First-principles data

[a dielectric-dependent hybrid + spin-orbit coupling] β-Al0.5In0.25Ga1.25O3/β-AlIn0.5Ga0.5O3, coherently strained to (001)-oriented β-AlIn0.5Ga0.5O3: conduction-band offset (second layer minus the first layer) = -0.036 eV, calculated band gap E_g of the first layer = 5.037 eV, calculated band gap E_g of the second layer = 5.130 eV
[r2SCAN meta-GGA] K2HfP2O8 [P-3]: E_coh with spin-orbit coupling = 5.70 eV/atom
[a dielectric-dependent hybrid + spin-orbit coupling] SrZr0.75Hf0.25O3/Sr0.5Pb0.5Hf0.75Ti0.25O3, coherently strained to (001)-oriented SrZr0.75Hf0.25O3: valence-band offset (first layer minus the second layer) = -1.236 eV, calculated band gap E_g of the first layer = 6.032 eV, calculated band gap E_g of the second layer = 3.541 eV
[r2SCAN meta-GGA] Ti4PTe5 [C2/m]: modulus of rigidity = 37.1 GPa, elastic modulus = 90.4 GPa, Poisson's ratio = 0.22, mass density = 6.02 g/cm3, bulk modulus −V(∂P/∂V) = 53.0 GPa, A^U = 0.20